{"formula": "3C-SiC", "case": "vacancy-mediated N diffusion on the C sublattice, +2 charge state, unpaired electrons: 1", "xc": "r2SCAN meta-GGA", "ΔEm for 3D migration [eV]": 4.55, "energy of the highest-lying transition state in which the impurity atom moves [eV]": 4.35}